At the r²SCAN+rVV10 level, Tl5Ag4Te4 in C2/m, #12 shows a volume of the unit cell of 745.9 Å³ and a number of formula units Z of 2.
According to DFT-LDA, C14 Laves phase TiFe2 has a volume of the unit cell of 137.6 Å³ and a number of formula units Z of 4.